wurtzite aluminum antimonide, substitutional Sn on the Sb site (SnSb); r2SCAN+rVV10 with HSE06 band edges; (-1/0) thermodynamic transition level above the valence band edge 0.05 eV; (-1/0) thermodynamic transition level below the conduction band edge 1.59 eV
CdSe (cadmium selenide) (P6_3mc, #186), substitutional Ni on the Cd site (NiCd), site 2a at 0 0 0; r2SCAN+rVV10 with HSE06 band edges; (0/+1) thermodynamic transition level above the valence band edge 0.19 eV; (0/+1) thermodynamic transition level below the conduction band edge 1.37 eV
CsAgCl2 (Cmcm), O on Cl's site, site 4c at 0 0.72 0.25; r2SCAN+rVV10 with HSE06 band edges (remark: further charges may be stable); (-1/0) thermodynamic transition level above the valence band edge 1.65 eV; (-1/0) thermodynamic transition level below the conduction band edge 2.14 eV
Ba7Zr(BO3)6 (R-3, #148), substitutional N on the O site (NO), site 18f at 0.04 0.15 0.38; DD-RSH-CAM; (0/+1) thermodynamic transition level above the valence band edge 2.03 eV; (0/+1) thermodynamic transition level below the conduction band edge 5.80 eV; (-1/0) thermodynamic transition level above the valence band edge 3.70 eV; (-1/0) thermodynamic transition level below the conduction band edge 4.13 eV